Calculations on diamond cubic Si (Fd3̄m, No. 227) with GFN1-xTB (tight binding) yield a conventional cell volume of 175.9 Å³ and a number of atoms in the cell of 8.
Calculations on BaTmAuTe₃ (Cmcm, No. 63) with r2SCAN+rVV10 yield a conventional cell volume of 745.4 Å³ and a number of atoms in the cell of 24.
Calculations on In₃Al₂GaS₃Se₃ (Cm, No. 8) with PBE+D3(BJ) yield a conventional cell volume of 1207 Å³, a number of formula units Z of 4 and a volume per atom of 25.16 Å³.
Calculations on SrGaAlS₄ (P4/nbm, No. 125) with PET-OMat-S (machine-learned potential) yield a unit cell volume (Z = 2) of 340.3 Å³.
Calculations on Li₂CdSn (F4̄3m, No. 216) with PET-MAD-S 1.6 (machine-learned potential) yield a cell volume of 308.2 Å³ and a number of formula units Z of 4.
With PET-OMat-S (machine-learned potential), we obtain for rhombohedral LaCoO₃ a unit cell volume (hexagonal axes, 30 atoms) of 345.5 Å³.
With r2SCAN+rVV10, we obtain for LaPdSb (P63/mmc) a volume of the unit cell (Z = 2) of 151.1 Å³.
With PBEsol+D3, we obtain for rock-salt SrO (Fm-3m) a volume of the unit cell (Z = 4) of 132.7 Å³ and a volume per atom of 16.59 Å³.
With PET-OMAD-S+D3(BJ) (machine-learned potential), we obtain for BaCaSeTe (Cm, No. 8) a cell volume of 1014 Å³ and a number of formula units Z of 8.
With DFT-PBE, we obtain for zinc blende GaSb a volume of the conventional unit cell (8 atoms) of 240.3 Å³.
With DFT-r2SCAN, we obtain for SrMnN2 (I-42d) a unit-cell volume of 225.9 Å³ and a number of formula units Z of 4.
With DFT-PBEsol, we obtain for TiW2Mn (P4/nmm) a cell volume of 114.3 Å³ and a number of formula units Z of 2.
Calculations on Mn₅Fe₂O₈ (P1, No. 1) with r2SCAN+U yield a volume of the unit cell of 164.4 Å³ and a number of atoms in the cell of 15.
Calculations on Eu₃Ga₅ (Cmcm, No. 63) with DFT-PBE yield a unit cell volume of 755.8 Å³, a number of atoms in the cell of 32 and a volume per atom of 23.62 Å³.
Calculations on CdHg₃Zn₂S₆ (P3m1, No. 156) with DFT-r2SCAN yield a unit cell volume (12 atoms) of 283.7 Å³.
Calculations on TaAgPt₃ (Cm, No. 8) with SevenNet-0 (machine-learned potential) yield a volume of the conventional unit cell of 162.7 Å³, a number of atoms in the cell of 10 and a volume per atom of 16.27 Å³.
Calculations on SrHgSn (P6₃mc, No. 186) with DFT-r2SCAN yield a cell volume (6 atoms) of 175.6 Å³ and a volume per atom of 29.26 Å³.
With DFT-r2SCAN, we obtain for In₂TeS₄ (I4/m, No. 87) a cell volume V (14 atoms) of 373.2 Å³ and a volume per atom of 26.66 Å³.
Calculations on K₂CN₂ (C2/m, No. 12) with DFT-HSE06 yield a conventional cell volume (10 atoms) of 183.5 Å³ and a volume per atom of 18.35 Å³.
Calculations on full-Heusler TiFe₂Sn with PET-OMat-S (machine-learned potential) yield a volume of the unit cell (Z = 4) of 220.8 Å³.
With r2SCAN+D4, we obtain for Fr₅HF₄ (I4/m, No. 87) a unit cell volume of 592.6 Å³ and a number of atoms in the cell of 20.
Calculations on Li₃Lu₂ScSe₆ (P3̄1m, No. 162) with DFT-PBEsol yield a volume of the unit cell of 251.1 Å³ and a number of atoms in the cell of 12.
Calculations on ZrSiSe₄ (P2₁/c, No. 14) with r2SCAN+rVV10 yield a unit-cell volume of 633.4 Å³ and a number of atoms in the cell of 24.
Calculations on VPd₂Ni₂ (C2/m, No. 12) with PET-OMat-S (machine-learned potential) yield a unit cell volume (Z = 2) of 130.2 Å³.